First-principles data

At the r2SCAN meta-GGA level, the (010) surface of Al4O2(BO4)(BO3) (space group Cmc21) shows a specific surface energy of 0.53 J m⁻².